At the r2SCAN meta-GGA level, Li4Sr3Si2N6 [C2/m] (at 300 K) shows a median phonon MFP for thermal transport of 13 nm, a median group velocity of heat-carrying phonons of 3.0 km/s and a median lifetime of the phonons responsible for heat conduction of 4.7 ps.
According to r2SCAN+rVV10, Ba5Ga4Se10 [Fmm2] has a Ba 5p electron count per atom (filled states) of 6.0, a centre of gravity of the occupied Ba 5p states with respect to the top of the valence band of -12.61 eV, a Ga 4s electron count per atom (filled states) of 1.1, a centre of gravity of the occupied Ga 4s states with respect to the top of the valence band of -6.83 eV, a Ga 4p electron count per atom (filled states) of 1.8 and a Se 4p electron count per atom (filled states) of 5.0.
At the r2SCAN meta-GGA level, ZrHfBa$_2$O$_6$ [Fm$\bar{3}$m] shows an electron Fröhlich coupling constant of 2.26, an e⁻ polaron binding energy of 160 meV, an electron polaron effective mass of 0.89 m0, a Fröhlich polaron coupling constant for holes of 4.06, a hole polaron stabilization energy of 294 meV and a hole-polaron mass m$_{pol}$ of 5.6 m0.
At the HSE06 hybrid DFT level, Ba₂MnAuTe₂F₃ [C2/m, No. 12] shows a calculated band gap of 1.9 eV.
According to r2SCAN+rVV10, C$_{13}$H$_{12}$O$_5$ [P2$_1$] has a volume of 9 Å3/atom.
At the PBEsol+DMFT level, PtCoBa$_2$N [P4/mmm] (under 6 GPa pressure) shows a maximum PM-phase persistent d-shell moment of 1.451 μB and a largest instantaneous d-shell magnetic moment of 1.869 μB.
At the r2SCAN meta-GGA level, Cd3ZnS4 [P-43m] (at 300 K) shows a median phonon MFP for thermal transport of 140 nm, a median group velocity of heat-carrying phonons of 2.0 km/s and a median lifetime of the phonons responsible for heat conduction of 64 ps.
According to r2SCAN meta-GGA, K5Tl(CO3)Se3 [P-1] has a ⟨q$_{Bader}$⟩(K) of 0.83 e, a ⟨q$_{Bader}$⟩(Tl) of 0.66 e, a ⟨q$_{Bader}$⟩(C) of 2.30 e, a ⟨q$_{Bader}$⟩(O) of -1.35 e and a ⟨q$_{Bader}$⟩(Se) of -1.02 e.